intermetallic Co2FePd (space group P4/nmm, tetragonal) by DFT-r2SCAN → unit cell volume (Z = 2) 97.98 Å³
Sc2SbS (space group R-3m) by MACE-MPA-0 (machine-learned potential) → cell volume V (hexagonal axes) 255.2 Å³, number of atoms in the cell 12
CdSiAsP (space group I212121, orthorhombic) by r2SCAN+D4 → unit cell volume 356.8 Å³, number of formula units Z 4
intermetallic Nb2Ru (space group I4/mcm, tetragonal) by HISS → unit cell volume (Z = 4) 203.5 Å³, volume per atom 16.96 Å³
chromium(V) fluoride (space group Pbcm, orthorhombic) by r2SCAN+U+rVV10 → cell volume 308.6 Å³, number of formula units Z 4
SnSiO4 (space group Cmmm) by r2SCAN+D3(BJ)-ATM → conventional cell volume 117.6 Å³, number of formula units Z 2, volume per atom 9.802 Å³
Ba2TiSnO6 (barium titanium tin oxide) (space group P4/mmm, tetragonal) by SevenNet-0 (machine-learned potential) → unit-cell volume (Z = 1) 138.9 Å³
TiV2MoO6 (titanium vanadium molybdenum oxide) (space group R3, rhombohedral) by DFT-PBEsol → conventional cell volume (hexagonal axes) 297.1 Å³, number of atoms in the cell 30
OsSe2 (space group Pa-3) by DFT-r2SCAN → cell volume V (12 atoms) 213.8 Å³
Sc6Sb5Se (space group C2/m, monoclinic) by r2SCAN+rVV10 → volume of the conventional unit cell (Z = 2) 583.4 Å³, volume per atom 24.31 Å³
intermetallic Sr2Cu2Al (space group C2/c, monoclinic) by DFT-r2SCAN → unit-cell volume (20 atoms) 498.2 Å³
intermetallic FePdNi (space group Cmcm, orthorhombic) by DFT-PBEsol → unit cell volume (12 atoms) 146.5 Å³
C13H11NSSe (space group P-1) by r2SCAN+rVV10 → unit cell volume (Z = 2) 565.4 Å³
Li2GaGeO3N (space group P21, monoclinic) by DFT-HSE06 → conventional cell volume 173.8 Å³, number of formula units Z 2
Hf5CB4 (space group R-3m, rhombohedral) by MACE-MPA-0 (machine-learned potential) → volume of the unit cell (hexagonal axes, Z = 3) 419.0 Å³
ordered NbGa0.5Al1.5 (space group R-3m, rhombohedral) by HSE03 → unit cell volume (hexagonal axes) 280.3 Å³, number of atoms in the cell 18
GaSb3As4 (space group R3m, rhombohedral) by DFT (LDA) → cell volume V (hexagonal axes) 688.1 Å³, number of atoms in the cell 24
intermetallic ZrCu (space group Cm, monoclinic) by DFT-r2SCAN → cell volume 277.6 Å³, number of formula units Z 8
antimony tritelluride (space group Pmmn, orthorhombic) by r2SCAN+D4 → volume of the conventional unit cell (10 atoms) 307.1 Å³
BaLaScIrSiO3 (space group P4/nmm, tetragonal) by DFT-r2SCAN → conventional cell volume 265.8 Å³, number of formula units Z 2
intermetallic Ti3Fe2Ga3 (space group P-62m, hexagonal) by DFT-HSE06 → unit cell volume (Z = 1) 113.2 Å³
InGaAl8As8Sb2 (space group Pm, monoclinic) by DFT-HSE06 → unit cell volume 492.0 Å³, number of atoms in the cell 20
cubic dititanium carbide by GFN1-xTB (tight binding) → volume of the unit cell (Z = 16) 609.4 Å³
SrInSnH (space group P3m1) by DFT-PBEsol → conventional cell volume (Z = 1) 94.98 Å³, volume per atom 23.74 Å³